Computed values

r²SCAN+rVV10 run on amorphous Al60Si32Y8 oxide (remark: a learned potential made the glass) finished: density = 3.070 g/cm³, Young's modulus = 111.858 GPa, mean coordination of the cations = 4.491, mean bond length = 1.816 Å, formation energy = -3.170 eV/atom
r²SCAN run on Zn₂Hg₂SeS₂Te (space group Pm, monoclinic) finished: density = 6.509 g/cm³, mean distance to the nearest neighbour = 2.472 Å, lattice constant a = 6.921 Å, lattice constant b = 4.143 Å, lattice constant c = 7.141 Å, β of the conventional cell = 90.13 °
r²SCAN+rVV10 run on NiHfSe₄ (space group P6₃/mmc, hexagonal) finished: density = 6.94 g/cm³, energy above competing phases = 112 meV/atom, cohesive energy = 4.57 eV/atom, states at Fermi level = 0.29 per eV per atom
r²SCAN+rVV10 run on amorphous silicon-arsenic-antimony-selenium (25 at.% Si, 7 at.% As, 10 at.% Sb and 58 at.% Se) (remark: a learned potential made the glass) finished: density = 3.804 g/cm³, Young's modulus = 14.593 GPa, mean coordination = 2.673, mean bond length = 2.379 Å, formation energy = -0.293 eV/atom